[RPBE] TiAgAl2 (space group Fm-3m): volume of the unit cell (16 atoms) = 270.5 Å³, volume per atom = 16.91 Å³
[DFT-PBEsol] Ag3 Co2 Cu3 (space group C2/m, no. 12): volume of the unit cell (Z = 2) = 212.5 Å³
[DFT-r2SCAN] Ga18 Nd4 Ni1 (space group I4/mmm, no. 139): volume of the unit cell = 880.4 Å³, number of atoms in the cell = 46, volume per atom = 19.14 Å³
[r2SCAN+rVV10] C6H3ClN2O5 (space group P21, no. 4): volume of the unit cell (34 atoms) = 380.5 Å³
[DFT (LDA)] Fe3Ge2 (space group P-6m2): volume of the unit cell = 62.97 Å³, number of atoms in the cell = 5, volume per atom = 12.59 Å³
[DFT-PBE] Co5 Dy2 V12 (space group R-3m, no. 166): volume of the unit cell (hexagonal axes) = 831.6 Å³, number of formula units Z = 3
[DFT-r2SCAN] Co1 Cr2 Sc1 (space group R3m, no. 160): volume of the unit cell (hexagonal axes, 48 atoms) = 694.6 Å³, volume per atom = 14.47 Å³
[DFT-PBEsol] NaLiHgTe2 (space group I-4m2): volume of the unit cell = 281.9 Å³, number of atoms in the cell = 10, volume per atom = 28.19 Å³
[DFT-HSE06] W2B (space group I4/mcm): volume of the unit cell = 146.3 Å³, number of formula units Z = 4
[r2SCAN+rVV10] Ag3GeS4 (space group I-42m): volume of the unit cell (16 atoms) = 352.0 Å³
[DFT-PBEsol] Al1 N4 Sb1 Si1 (space group R3, no. 146): volume of the unit cell (hexagonal axes) = 353.5 Å³, number of atoms in the cell = 21, volume per atom = 16.84 Å³
[DFT-HSE06] KTlCl4 (space group I41/a): volume of the unit cell (Z = 4) = 773.4 Å³
[DFT-r2SCAN] Co8 Nb1 Ta2 W1 (space group P-4m2, no. 115): volume of the unit cell (Z = 1) = 146.4 Å³
[r2SCAN+rVV10] Mn1 Te5 Zn4 (space group I-4, no. 82): volume of the unit cell = 574.0 Å³, number of formula units Z = 2, volume per atom = 28.70 Å³
[DFT-PBEsol] CsEuS2 (space group P63/mmc): volume of the unit cell = 234.4 Å³, number of formula units Z = 2
[MACE-MPA-0 (machine-learned potential)] Ag2 Mg1 Mn1 O4 (space group P2/m, no. 10): volume of the unit cell = 99.46 Å³, number of atoms in the cell = 8